With PET-OMat-S (machine-learned potential), we obtain for trigonal PbGeSi2O8 (P3m1, No. 156) a conventional cell volume of 259.4 Å³ and a number of formula units Z of 1. Calculations on trigonal TaSn2S2Se4 (P3m1, No. 156) with rVV10 yield a conventional cell volume (9 atoms) of 221.7 Å³. Calculations on rhombohedral SnSi4 (R3m, No. 160) with r2SCAN+rVV10 yield a conventional cell volume (hexagonal axes) of 680.0 Å³ and a number of formula units Z of 6. Calculations on tetragonal BaMg2Sb2 (I4/mmm, No. 139) with HSEsol yield a conventional cell volume (Z = 2) of 298.8 Å³ and a volume per atom of 29.88 Å³. With r2SCAN+rVV10, we obtain for trigonal Hf2S3Te (P3m1, No. 156) a conventional cell volume of 145.6 Å³ and a number of formula units Z of 1. Calculations on orthorhombic ZrNb2Co4Ge4 (Immm, No. 71) with SevenNet-0 (machine-learned potential) yield a conventional cell volume of 318.9 Å³ and a number of formula units Z of 2. Calculations on orthorhombic La4BiNS2 (Cmcm, No. 63) with r2SCAN+rVV10 yield a conventional cell volume of 876.8 Å³, a number of atoms in the cell of 32 and a volume per atom of 27.40 Å³. With PBEsol, we obtain for trigonal NiAuIn (P3m1, No. 156) a conventional cell volume of 95.31 Å³ and a number of atoms in the cell of 6.